1. GaB3N2P2 (Pmm2, #25): PBE+D3(BJ) unit-cell volume 103.8 Å³, number of atoms in the cell 8